DFT results

crystal & space group & case & functional & remark & result \\
\hline
YAuSi2 & Cmcm & - & r2SCAN & - & PDOS(EF) of yttrium 4d orbitals per eV per atom of Y 0.36; PDOS(EF) of gold 5d orbitals per eV per atom of Au 0.067; PDOS(EF) of silicon 3p orbitals per eV per atom of Si 0.20 \\
cubic Mo3Ag & Pm-3n, No. 223 & - & EAM (force field) & - & softest optical mode frequency at q = 0 (negative if unstable) 128.0 cm-1 \\
K3UCl7 & Cm & - & r²SCAN+U & - & dNN(U–Cl) 2.65 Å; dNN(K–Cl) 3.03 Å \\
monoclinic Cs2EuF5 & C2/m, No. 12 & - & r²SCAN shifted to the HSE06 gap & - & long-wavelength refractive index 1.45; clamped-ion dielectric permittivity ε(∞) 2.10; index of refraction at 589 nm 1.45; static electronic birefringence 0.011; birefringence at 589 nm 0.011; Abbe value 100 \\
WAl5 & P6322 & - & r2SCAN & - & interband ε2 at 3 eV 28; interband ε2 at 5 eV 16 \\
amorphous Al2SiO5 & - & C on O's site, mean over sites & r2SCAN & the same calculation in HSE06 failed its lab check; a learned potential made the glass & transition level ε(2+/−) measured from the VBM 1.89 eV \\
tetragonal Pd2Hg5 & P4/mbm, No. 127 & - & r2SCAN & - & CIELAB lightness L* 80; redness (a*) 2; CIE 1976 b* coordinate 2; C* 2 \\
CrTiTaO6 & P-421m & - & r²SCAN+U & the magnetic order is undecided & magnetization M 0.33 Bohr magnetons per atom \\
orthorhombic RuSi2 & Cmce, No. 64 & holes & HSE06 + spin-orbit coupling & - & S (300 K, doping 1e+18 cm⁻³) 284 μV K⁻¹; S (300 K, doping 1e+19 cm⁻³) 114 μV K⁻¹; S (300 K, doping 1e+20 cm⁻³) 39 μV K⁻¹ \\
trigonal La3YS6 & P3m1, No. 156 & - & r²SCAN+SOC & - & E_f -2.43 eV per atom \\
tetragonal Pd2AgSn & P4/mmm, No. 123 & keeping the Pd2CuSn lattice & LDA & - & DOS within ~0.2 eV of EF 0.421 states/eV per atom; average Fermi velocity 6.512 10⁵ m/s \\
tetragonal Rh3BSn & I4/mcm, No. 140 & Sb_Sn, substituted fraction x = 1/6 & PBEsol & - & DOS within ~0.4 eV of EF 0.462 states/eV per atom \\
triclinic C6H14ClEuN10O7 & P-1, No. 2 & - & r²SCAN+rVV10 & - & max. atomic-sphere spin moment ms 6.00 μ_B \\
hexagonal CaNb3Se6 & P63/mcm, No. 193 & - & r2SCAN & - & B0 58 GPa \\
K2Fe2CrSe4 & C2/m & - & HSE06 & - & theoretical minimum direct energy gap 1.53 eV \\
F-43m InP(110) on P21/c As2Se3(010) & - & - & r²SCAN+rVV10 & - & separation work 0.404 J/m²; shortest interfacial contact distance 2.96 Å; interface dipole 0.289 eV \\
AlPS4 & I222 & at 600 K & r²SCAN+rVV10 & - & phonon frequency below which 50% of the heat is carried for a grain size of 100 nm 166 cm-1; phonon frequency below which 90% of the heat is carried for a grain size of 100 nm 314 cm-1 \\
CaTi2O5 & Pbam & La on Ca's site, in the growth that favours it most & r²SCAN with HSE06 band edges & further charges may be stable; Its formation energy is below zero at every Fermi level, so either the crystal takes up this defect in bulk, or a competing phase that would limit it isn't listed & formation energy in the +1 charge state with the Fermi level at the valence band maximum -4.08 eV; formation energy in the 0 charge state with the Fermi level at the valence band maximum -0.39 eV \\
tetragonal LuCuAs2 & P4/nmm, No. 129 & - & r2SCAN & - & G 48.5 GPa; Young's modulus 125 GPa; Poisson's ratio ν 0.29; crystal density 9.01 g/cc; bulk modulus −V(∂P/∂V) 98.4 GPa; universal anisotropy index A^U 0.10 \\
trigonal NiPd2In3 & P-3m1, No. 164 & - & PBEsol & - & E_f -0.37 eV per atom \\
Ag5Zn2Ga5 & C2/m & - & r2SCAN & - & resistivity × MFP, worst axis 19.7 ×10⁻¹⁶ Ω m² \\
tetragonal Ce2IrIn8 & P4/mmm, No. 123 & (1 0 0) face, terminated by 5 In over Ce2IrIn3 & r2SCAN & - & work function Φ 4.26 eV \\
monoclinic La2Os2Ge2C & C2/m, No. 12 & - & r2SCAN & - & modulus of the germanium nuclear quadrupole coupling e²Qq/h 46.5 MHz; highest pure quadrupole resonance frequency of germanium 7.65 MHz; electric field gradient Vzz at C -3.94 ×10²¹ V/m²; ηQ(C) 0.21 \\
rhombohedral Ba4Se3S & R-3m, No. 166 & - & r²SCAN+rVV10 & - & single-axis rms displacement u_rms (Ba, 0 K) 0.040 Å; single-axis rms displacement u_rms (Se, 0 K) 0.046 Å; single-axis rms displacement u_rms (S, 0 K) 0.058 Å \\
monoclinic InGa2As3 & Cc, No. 9 & at T = 600 K & r²SCAN+rVV10 & - & intragrain lattice thermal conductivity along a for a grain size of 100 nm 4.1 W/(m·K); κL along b in a single 100 nm grain 3.6 W/(m·K); lattice thermal conductivity κL of an individual 100 nm crystallite along the c axis 3.9 W/(m·K) \\
rhombohedral AuSiP & R3m, No. 160 & - & r2SCAN & - & volume per atom 20.3 Å³/atom \\
tetragonal rutile stannic oxide & - & Al_Sn-N_O complex & HSE06 & Al_Sn–N_O(+3) has rearranged away from the named sites & metastable transition level ε(3+/2+) measured from the VBM 2.11 eV; metastable transition level ε(3+/2+) measured down from the CBM 0.74 eV \\
monoclinic Ca3Au4Al7 & C2/m, No. 12 & - & r2SCAN & - & E_f -0.62 eV per atom \\
tetragonal V2MoAl & P4/mmm, No. 123 & - & r2SCAN & - & electric field gradient Vzz at V -3.19 ×10²¹ V/m²; ηQ(V) 0.42; modulus of the vanadium nuclear quadrupole coupling e²Qq/h 4.01 MHz; highest pure quadrupole resonance frequency of vanadium 0.844 MHz; electric field gradient Vzz at Mo -3.34 ×10²¹ V/m²; ηQ(Mo) 0.00 \\
CdI2-type magnesium bromide & P-3m1, No. 164 & - & MPB, on r²SCAN with the gap of HSE06 & - & minimum waveguide pitch (two guides, λ = 1310 nm) 2581 nm \\
orthorhombic BaSb2Te4 & Fdd2, No. 43 & 121Sb Mössbauer spectrum & r²SCAN+rVV10 & - & isomer shift (IS) at the Sb site relative to InSb -5.63 mm/s; quadrupole coupling eQV_zz at the Sb site 4.97 mm/s; electric field gradient Vzz at Sb -11.3 ×10²¹ V/m²; ηQ(Sb) 0.50 \\
orthorhombic LaPtGe2 & Cmcm, No. 63 & - & PBEsol & - & B0 109 GPa \\